compound	symmetry	theory	remark	magnetic moment [μB/formula unit]
Na2ZnCuF6	Amm2, #38	optPBE-vdW	another spin order may be lower	1.0